r2SCAN+rVV10 run on tetragonal SnMgAg₂Te₄ (space group I4̄2m, no. 121) finished: total spin moment = 0.00 μB/formula unit
DFT (r2SCAN) run on orthorhombic VTiH₃ (space group Pmm2, no. 25) finished: total spin moment = 0.01 μB/formula unit
DFT (r2SCAN) run on rock-salt ScS (space group Fm-3m) finished: total spin moment = 0.00 μB/formula unit
AM05 run on Heusler Co₂MoSi (remark: another spin order may be lower) finished: total spin moment = 1.51 μB/formula unit
hybrid DFT (HSE06) run on orthorhombic calcium orthostannate (space group Pbam, no. 55) finished: total spin moment = 0.00 μB/formula unit
DFT (r2SCAN) run on orthorhombic lanthanum tantalate finished: total spin moment = 0.00 μB/formula unit
r2SCAN+U+rVV10 run on monoclinic VCrI₃Cl (space group C2/c, no. 15) finished: total spin moment = 0.00 μB/formula unit
r2SCAN+rVV10 run on orthorhombic magnesium germanium nitride (space group Pna2₁, no. 33) finished: total spin moment = 0.00 μB/formula unit